Simulation summary

Task: estimate the GGA-PBEsol result for hexagonal MgZnSn (P6₃/mmc).
Answer: conventional cell volume (Z = 2) 121.0 Å³

Task: estimate the GGA-PBE result for monoclinic WZrS₄ (C2).
Answer: conventional cell volume (48 atoms) 1429 Å³

Q: What does optB86b-vdW give for trigonal YInTe₃ (P3m1)?
A: The conventional cell volume (5 atoms) is 177.2 Å³.

Q: What does r²SCAN give for cubic UV₂ (Fd3̄m)?
A: The conventional cell volume is 383.5 Å³, the number of formula units Z is 8 and the volume per atom is 15.98 Å³.

Task: estimate the MACE-MPA-0 (machine-learned potential) result for tetragonal RuRh₈ (I4/mmm).
Answer: conventional cell volume 254.4 Å³ and number of atoms in the cell 18

Q: What does GGA-PBEsol give for anatase-type ZrO₂?
A: The conventional cell volume (Z = 4) is 170.3 Å³.

Q: What does r²SCAN give for monoclinic Pb₃ZnTa₂O₉ (Cm)?
A: The conventional cell volume is 412.8 Å³ and the number of formula units Z is 2.

Task: estimate the revPBE result for cubic HgTe (F4̄3m).
Answer: conventional cell volume 304.3 Å³ and number of formula units Z 4

Q: What does r²SCAN give for cubic Sc₃ZrC₃ (I4₁32)?
A: The conventional cell volume is 843.4 Å³, the number of formula units Z is 8 and the volume per atom is 15.06 Å³.

Task: estimate the rVV10 result for HfSSe (Cm).
Answer: conventional cell volume 583.8 Å³ and number of formula units Z 8

Q: What does HSE06+D3(BJ) give for Hf4TeSe3 (I4mm)?
A: The conventional cell volume is 317.0 Å³ and the number of formula units Z is 2.

Task: estimate the PET-MAD-S 1.6 (machine-learned potential) result for tetragonal V₂MoSi₂ (P4/mbm).
Answer: conventional cell volume 134.9 Å³ and number of atoms in the cell 10